Simulation summary

[PET-OMat-S (machine-learned potential)] CoPtGa8 in Cmmm: unit-cell volume (20 atoms) = 372.3 Å³
[PET-MAD-S 1.6 (machine-learned potential)] Sn3SeTe2 in P-3m1: unit-cell volume = 184.7 Å³, number of atoms in the cell = 6